Simulation summary

Y$_{2}$Mo$_{4}$O$_{15}$ (yttrium molybdenum oxide) [No. 14] was studied in r²SCAN, where its distance to the convex hull equals 0.0 meV per atom, its E$_{coh}$ equals 6.10 eV per atom and its mass per unit volume equals 3.98 g/cm3.
Within r²SCAN, K$_{2}$Sc$_{2}$P$_{2}$O [No. 139] is found to have a distance to the convex hull of 6 meV per atom, an E$_{coh}$ of 4.48 eV per atom and a mass per unit volume of 2.66 g/cm3.